chalcopyrite silver indium sulfide, (110) slab, atoms: as cut | r2SCAN+rVV10 | surface ionisation energy I at the semilocal level 5.29 eV | surface electron affinity χ from a semilocal functional 4.42 eV
ScVO4 in C2/m, (001) surface | r2SCAN+rVV10 (remark: the crystal distorts in a learned potential) | surface ionisation energy I at the semilocal level 7.15 eV | surface electron affinity χ from a semilocal functional 4.60 eV